- IrTi3C (No. 74): r²SCAN energy above the ground-state hull 45 meV per atom, cohesive energy of the solid 6.60 eV atom⁻¹, DOS at the Fermi level 0.63 per eV per atom, γ_band 7.50 mJ/(mol K²), theoretical density 8.21 g/cm³, heat of formation with spin-orbit effects included -0.842 eV atom⁻¹
- NiScC2 (No. 38): PBEsol+DMFT γ_el 3.792 mJ/(mol K²)